r2SCAN run on Cu2TiS3 [C2/m] finished: cell volume (Z = 4) = 410.9 Å³
PBEsol run on ε-FeSi finished: cell volume = 86.51 Å³, number of atoms in the cell = 8
r2SCAN run on alpha-Ti [P63/mmc] finished: cell volume (2 atoms) = 34.60 Å³, volume per atom = 17.30 Å³
r2SCAN run on Sc2Pd2Pb [P4/mbm] finished: cell volume = 195.7 Å³, number of atoms in the cell = 10
optPBE-vdW run on CoPt2Ni [C2/m] finished: cell volume = 109.1 Å³, number of formula units Z = 2
PBE+D3(BJ) run on ZrMoS4 [P-6m2] finished: cell volume (Z = 1) = 115.6 Å³
r2SCANh run on rock-salt TiN [Fm-3m] finished: cell volume = 75.12 Å³, number of formula units Z = 4, volume per atom = 9.390 Å³
PBEsol run on YInSc2Te2 [P4mm] finished: cell volume (6 atoms) = 152.7 Å³
r2SCAN run on LuCuSe2 [P2/m] finished: cell volume = 177.6 Å³, number of atoms in the cell = 8, volume per atom = 22.20 Å³
PBEsol run on HfAu [Pm-3m] finished: cell volume = 38.06 Å³, number of formula units Z = 1
LDA run on Mn2RuCo [Pmmm] finished: cell volume (Z = 1) = 44.90 Å³
PBEsol run on InAlO3 [P6_3/mmc] finished: cell volume = 109.0 Å³, number of atoms in the cell = 10, volume per atom = 10.90 Å³
SevenNet-l3i5 (machine-learned potential) run on CrMo3C2 [Fmm2] finished: cell volume (24 atoms) = 268.7 Å³
PBEsol run on AlPd2Cu [Fm-3m] finished: cell volume = 214.5 Å³, number of formula units Z = 4
EAM (force field) run on TiAu4 [I4/m] finished: cell volume = 174.2 Å³, number of atoms in the cell = 10, volume per atom = 17.42 Å³
PBE run on Li2YAl [Cmcm] finished: cell volume = 329.1 Å³, number of atoms in the cell = 16
r2SCAN run on ScWC2 [P6_3/mmc] finished: cell volume = 88.56 Å³, number of atoms in the cell = 8, volume per atom = 11.07 Å³
r2SCAN+rVV10 run on TiSb2 [I4/mcm] finished: cell volume = 257.0 Å³, number of formula units Z = 4, volume per atom = 21.42 Å³
HSE06 run on MgTiO2 [R3m] finished: cell volume (hexagonal axes, Z = 3) = 111.7 Å³, volume per atom = 9.310 Å³
r2SCAN run on PaBN [Cmcm] finished: cell volume (Z = 4) = 145.2 Å³
PET-OMat-S (machine-learned potential) run on MgZnO2 [P4/mmm] finished: cell volume = 39.77 Å³, number of formula units Z = 1
r2SCAN run on Ti2TaC2 [Cm] finished: cell volume (20 atoms) = 247.4 Å³
PBEsol run on Bi12WMo3Te2O36 [P1] finished: cell volume = 727.4 Å³, number of formula units Z = 1
PBEsol+D3(BJ) run on CsLiTe [P4/nmm] finished: cell volume = 189.4 Å³, number of formula units Z = 2